First-principles data

1. Co2GaO6 in P42/mnm: r²SCAN unit cell volume 163.3 Å³, number of formula units Z 2
2. rhombohedral B$_5$N$_3$Sb$_2$ in R3m: PET-MAD-S 1.6 (machine-learned potential) unit cell volume (hexagonal axes, Z = 3) 326.7 Å³
3. tetragonal NaZn$_2$InSe$_4$ in I-4: r²SCAN unit cell volume 418.2 Å³, number of formula units Z 2
4. orthorhombic MgZn$_3$TeS$_2$Se in Amm2: r²SCAN unit cell volume 373.5 Å³, number of formula units Z 2, volume per atom 23.35 Å³
5. SiGe in Iba2: SevenNet-l3i5 (machine-learned potential) unit cell volume 320.8 Å³, number of formula units Z 8, volume per atom 20.05 Å³
6. hexagonal Sc$_2$Si in P-62m: PBEsol unit cell volume (Z = 3) 176.2 Å³, volume per atom 19.58 Å³
7. monoclinic Cs$_2$SiS$_3$ in C2/m: r²SCAN unit cell volume (Z = 4) 809.7 Å³
8. hexagonal Ba$_2$PtCuSb$_2$ in P-6m2: HSE06 unit cell volume (6 atoms) 178.0 Å³
9. trigonal LaYCu$_2$S$_4$ in P-3m1: PBEsol unit cell volume 214.3 Å³, number of formula units Z 1
10. trigonal In$_2$BP$_3$ in P3m1: MACE-MPA-0 (machine-learned potential) unit cell volume 129.6 Å³, number of atoms in the cell 6
11. CrB-type YCo in Cmcm: MACE-MPA-0 (machine-learned potential) unit cell volume (8 atoms) 162.6 Å³
12. pyrochlore Bi$_2$Sn$_2$O$_7$ in Fd-3m: r²SCAN unit cell volume 1199 Å³, number of atoms in the cell 88
13. tetragonal Lu$_4$ZrAg$_5$ in P4/mmm: r²SCAN unit cell volume (Z = 1) 217.1 Å³
14. rhombohedral Hg$_5$S$_3$Te$_2$ in R3m: GAM unit cell volume (hexagonal axes) 975.6 Å³, number of formula units Z 3, volume per atom 32.52 Å³
15. monoclinic In$_4$P$_3$As in Cm: PBEsol unit cell volume 416.9 Å³, number of atoms in the cell 16
16. Sr2CuO2I in R-3m: r²SCAN unit cell volume (hexagonal axes) 433.1 Å³, number of formula units Z 3, volume per atom 24.06 Å³